Mg4RhBi [C2/c]
functional: r2SCAN
N(EF) with SOC: 0.30 per eV per atom